Simulation summary

Zr<sub>6</sub>BeAl<sub>3</sub>C<sub>8</sub> [Pm] was studied in r2SCAN+rVV10, where its mass density equals 5.63 g/cm3, its ΔE vs. competing phases equals 32 meV per atom, its atomization energy per atom equals 7.02 eV atom⁻¹ and its total density of states (TDOS) at E<sub>F</sub> equals 0.12 per eV per atom.
Within DFT-HSE06, kappa-Zr<sub>9</sub>Mo<sub>4</sub>O<sub>3</sub> is found to have a mass density of 7.63 g/cm3 and a ΔE vs. competing phases of 2 meV per atom.
ZrRh<sub>3</sub>Ge<sub>2</sub> [P6<sub>3</sub>/mmc] was studied in DFT-r2SCAN, where its mass density equals 9.87 g/cm3, its ΔE vs. competing phases equals -5 meV per atom, its atomization energy per atom equals 5.77 eV atom⁻¹ and its total density of states (TDOS) at E<sub>F</sub> equals 0.29 per eV per atom.
amorphous (SiO<sub>2</sub>)<sub>0.964</sub>(Ta<sub>2</sub>O<sub>5</sub>)<sub>0.036</sub> was studied in a learned potential, where its ρ equals 2.555 g/cm3, its total atomic number density equals 65.429 atoms/nm³ and its coordination number averaged over all cations equals 4.070.
CsHgZnF<sub>6</sub> [P4<sub>2</sub>/mmc] was studied in DFT-r2SCAN, where its mass density equals 5.63 g/cm3, its ΔE vs. competing phases equals 82 meV per atom, its atomization energy per atom equals 2.95 eV atom⁻¹ and its total density of states (TDOS) at E<sub>F</sub> equals 0.31 per eV per atom.
Within DFT-r2SCAN, Ti<sub>6</sub>NbRh<sub>5</sub> [Immm] is found to have a mass density of 8.27 g/cm3, a ΔE vs. competing phases of -16 meV per atom, an atomization energy per atom of 5.87 eV atom⁻¹ and a total density of states (TDOS) at E<sub>F</sub> of 0.59 per eV per atom.
LiCuTe [P4/nmm] was studied in r2SCAN+rVV10, where its mass density equals 5.41 g/cm3 and its atomization energy per atom equals 3.25 eV atom⁻¹.
Within DFT-r2SCAN, amorphous W<sub>41</sub>Al<sub>13</sub>Ir<sub>13</sub>N<sub>33</sub> (at.%) (remark: a learned potential made the glass) is found to have a ρ of 13.4 g/cm3.